Within r2SCAN+rVV10, C13H9CdNO4 (space group C2/c, no. 15) is found to have an energy separation between the two highest valence bands of 0.00 eV.